DFT results

crystal; symmetry; method; result
Fe3 Ga1 Si2; P-3m1; r2SCAN; "density 7.68 g/cm^3; energy above the convex hull of competing phases 111 meV/atom; cohesive energy 4.47 eV atom⁻¹; DOS(EF) 0.38 per eV per atom"
Al14 Mg5 P24 Si5; P1; PBEsol; "density 2.32 g/cm^3; energy above the convex hull of competing phases 10 meV/atom"